When Tm₃Ru₄Ge₁₃ [Pm3̄n, #223] is calculated with r2SCAN meta-GGA, the conventional cell volume is 715.6 Å³ and the number of formula units Z is 2.